Computed values

At the LAK level, Pt shows a unit cell volume of 64.21 Å³ and a number of atoms in the cell of 4.
According to r2SCAN, rhombohedral Ir3MgB (space group #166) has a unit cell volume (hexagonal axes, Z = 6) of 413.4 Å³ and a volume per atom of 13.78 Å³.
At the r2SCAN+U level, orthorhombic VYO3 (space group #62) shows a unit cell volume (Z = 4) of 225.8 Å³.
At the PBE0 level, monoclinic BiCa16Si7O31F (space group #8) shows a unit cell volume (112 atoms) of 1569 Å³.